Computed values

| compound | space group | system | functional | surface G0W0 electron affinity [eV] | IP (G0W0, most stable surface) [eV] |
|---|---|---|---|---|---|
| Ca2ZrO4 | Pbam | (111) surface | G0W0 from r²SCAN, with the vacuum from r²SCAN | 0.33 | 6.56 |